Within SevenNet-0 (machine-learned potential), tetragonal Sc2CoRuC4 (P-4m2, #115) is found to have a volume of the unit cell of 87.85 Å³, a number of atoms in the cell of 8 and a volume per atom of 10.98 Å³.

Within PET-OMAD-S (machine-learned potential), tetragonal Rb2HfIBr5 (I4mm, #107) is found to have a volume of the unit cell (18 atoms) of 626.0 Å³.

rhombohedral InS (R3m, #160) was studied in r2SCAN+rVV10, where its volume of the unit cell (hexagonal axes) equals 315.8 Å³ and its number of atoms in the cell equals 12.

Within GGA-PBEsol, tetragonal Cs2TaSCl5 (I4mm, #107) is found to have a volume of the unit cell of 542.9 Å³, a number of atoms in the cell of 18 and a volume per atom of 30.16 Å³.

Within r²SCAN, orthorhombic CrFeCo2 (Ama2, #40) is found to have a volume of the unit cell of 183.7 Å³ and a number of formula units Z of 4.

Ta2AlC MAX phase was studied in r²SCAN, where its volume of the unit cell equals 113.9 Å³ and its number of formula units Z equals 2.

Within DFT-LDA, cubic TaP (Fm-3m, #225) is found to have a volume of the unit cell (8 atoms) of 123.8 Å³.

rhombohedral In2PSb (R3m, #160) was studied in GGA-PBE, where its volume of the unit cell (hexagonal axes) equals 375.7 Å³, its number of formula units Z equals 3 and its volume per atom equals 31.31 Å³.